Simulation summary

Crystal & Space group & Method & Unit cell volume [Å³] & Number of atoms in the cell & Volume per atom [Å³] \\
\hline
CoCu$_2$S$_4$Sn & I$\bar{4}$2m, tetragonal & PBE & 314.4 & 16 & 19.65 \\